Calculated properties

| Compound | Space group | Functional | Remark | Result |
|---|---|---|---|---|
| HoPt | #62 | r²SCAN | - | perceptual lightness L* 72; redness (a*) 3; CIE b* -4; CIE 1976 a,b chroma 6 |
| a-SnO2–In2O3 (77.3 mol% SnO2, 22.7 mol% In2O3) | - | r2SCAN+rVV10 | a learned potential made the glass | isochoric specific heat capacity from harmonic phonons at 100 K 0.157 J g⁻¹ K⁻¹; isochoric specific heat capacity from harmonic phonons at 150 K 0.233 J g⁻¹ K⁻¹; isochoric specific heat capacity from harmonic phonons at 200 K 0.292 J g⁻¹ K⁻¹; isochoric specific heat capacity from harmonic phonons at 250 K 0.335 J g⁻¹ K⁻¹; isochoric specific heat capacity from harmonic phonons at 300 K 0.367 J g⁻¹ K⁻¹; isochoric specific heat capacity from harmonic phonons at 400 K 0.408 J g⁻¹ K⁻¹ |
| CaMn(SO4)2 | #12 | r2SCAN+U shifted to the HSE06 gap | - | optical absorption edge at 1 μm⁻¹ (direct transitions only) 7.03 eV; calculated absorption onset relative to the band gap 0.84 eV; optical absorption edge at 10 μm⁻¹ (direct transitions only) 8.07 eV; α_direct at λ = 589 nm 0.00 per μm; theoretical maximum power conversion efficiency of a 0.5 μm thick solar cell from direct absorption 0.0 % |
| CsGaS2-mC16 | C2/c | r²SCAN | - | lattice thermal conductivity κa at 300 K from r2SCAN BTE calculations 0.94 W/m·K; b-axis lattice thermal conductivity at 300 K from the Boltzmann transport equation with r2SCAN 0.46 W/m·K; phonon thermal conductivity along the c axis at 300 K from r2SCAN Boltzmann transport calculations 3.55 W/m·K; κ-weighted median phonon MFP (r2SCAN, BTE, 300 K) 8.7 nm; direction-averaged phonon thermal conductivity of the isotopically pure crystal at 300 K from the Boltzmann transport equation with r2SCAN 1.55 W/m·K; Γ_4ph/Γ_total of heat-carrying phonons at 300 K (r2SCAN, BTE) 21.8 % |